{"compound": "Mg5ZnS3Se3", "space_group": "R3, No. 146", "method": "LDA", "ΔHf [eV per atom]": -1.20}